Crystal, Space group, Theory, Remark, Result
Cs3CeHo2Te6, C2/m, r2SCAN+rVV10 shifted to the HSE06 gap, 4f levels left out, "computed E_onset − Eg 1.07 eV; absorption threshold for vertical transitions at α = 10 μm⁻¹ 3.57 eV; linear absorption coefficient (direct transitions, 589 nm) 0.00 per μm; ideal solar cell efficiency for a 0.5 μm thick absorber with direct absorption only 4.8 %"
Ca2ZnBiAs, P21/m, r2SCAN shifted to the HSE06 gap with spin–orbit coupling, -, "computed E_onset − Eg 0.17 eV; absorption threshold for vertical transitions at α = 10 μm⁻¹ 1.62 eV; linear absorption coefficient (direct transitions, 589 nm) 32 per μm; ideal solar cell efficiency for a 0.5 μm thick absorber with direct absorption only 15.9 %"
FePaOsO6, C2/c, r2SCAN+U shifted to the HSE06 gap, -, "computed E_onset − Eg 1.66 eV; absorption threshold for vertical transitions at α = 10 μm⁻¹ 2.85 eV; linear absorption coefficient (direct transitions, 589 nm) 0.00 per μm; ideal solar cell efficiency for a 0.5 μm thick absorber with direct absorption only 2.7 %"
triclinic Mg1 Mn5 O24 P6 Ti1, "P1, triclinic", r2SCAN+U shifted to the HSE06 gap, -, "computed E_onset − Eg 0.08 eV; linear absorption coefficient (direct transitions, 589 nm) 0.00 per μm; ideal solar cell efficiency for a 0.5 μm thick absorber with direct absorption only 13.9 %"
monoclinic Ba2 Cu2 Pu1 S5, "C2/m, monoclinic", r2SCAN shifted to the HSE06 gap, -, "computed E_onset − Eg 0.51 eV; absorption threshold for vertical transitions at α = 10 μm⁻¹ 1.47 eV; linear absorption coefficient (direct transitions, 589 nm) 16 per μm; ideal solar cell efficiency for a 0.5 μm thick absorber with direct absorption only 16.2 %"
tetragonal Br2 F1 Rb1, "P4/mmm, tetragonal", r2SCAN+rVV10 shifted to the HSE06 gap, -, "computed E_onset − Eg 1.26 eV; absorption threshold for vertical transitions at α = 10 μm⁻¹ 4.08 eV; linear absorption coefficient (direct transitions, 589 nm) 0.00 per μm"
orthorhombic Ba1 Cr2 Se4, "Pmmn, orthorhombic", r2SCAN+rVV10 shifted to the HSE06 gap, -, "computed E_onset − Eg 0.22 eV; absorption threshold for vertical transitions at α = 10 μm⁻¹ 2.20 eV; linear absorption coefficient (direct transitions, 589 nm) 6.6 per μm; ideal solar cell efficiency for a 0.5 μm thick absorber with direct absorption only 21.9 %"
monoclinic Ga1 La1 Te2, "P21/m, monoclinic", r2SCAN+rVV10 shifted to the HSE06 gap, -, "computed E_onset − Eg 0.05 eV; absorption threshold for vertical transitions at α = 10 μm⁻¹ 1.89 eV; linear absorption coefficient (direct transitions, 589 nm) 15 per μm; ideal solar cell efficiency for a 0.5 μm thick absorber with direct absorption only 29.4 %"
α-SnS, -, r2SCAN+rVV10 shifted to the HSE06 gap, -, "computed E_onset − Eg 0.74 eV; absorption threshold for vertical transitions at α = 10 μm⁻¹ 2.07 eV; linear absorption coefficient (direct transitions, 589 nm) 10 per μm; ideal solar cell efficiency for a 0.5 μm thick absorber with direct absorption only 11.2 %"
Ca3BiSb, Pmmn, r2SCAN shifted to the HSE06 gap with spin–orbit coupling, -, "computed E_onset − Eg 0.62 eV; absorption threshold for vertical transitions at α = 10 μm⁻¹ 1.73 eV; linear absorption coefficient (direct transitions, 589 nm) 20 per μm; ideal solar cell efficiency for a 0.5 μm thick absorber with direct absorption only 16.5 %"
Rb2LiNp2S6, C2/m, r2SCAN+rVV10 shifted to the HSE06 gap, -, "computed E_onset − Eg 0.01 eV; absorption threshold for vertical transitions at α = 10 μm⁻¹ 1.02 eV; linear absorption coefficient (direct transitions, 589 nm) 3.7 per μm; ideal solar cell efficiency for a 0.5 μm thick absorber with direct absorption only 30.9 %"
monoclinic La4 N2 O3, "C2/m, monoclinic", r2SCAN shifted to the HSE06 gap, -, "computed E_onset − Eg 0.66 eV; absorption threshold for vertical transitions at α = 10 μm⁻¹ 3.76 eV; linear absorption coefficient (direct transitions, 589 nm) 0.00 per μm; ideal solar cell efficiency for a 0.5 μm thick absorber with direct absorption only 3.1 %"